First-principles data

When Fe₃Al (#225) is calculated with WC, the total moment μ_tot is 5.74 μB per formula unit. We ran r2SCAN+rVV10 on RhC₂O₅ (#29) and found that its total moment μ_tot is 0.00 μB per formula unit. We ran hybrid DFT (HSE06) on TiNbAu₈ (#83) (remark: another spin order may be lower) and found that its total moment μ_tot is 1.39 μB per formula unit. When K₂BaMgBi₂ (#26) is calculated with r2SCAN+rVV10, the total moment μ_tot is 0.00 μB per formula unit.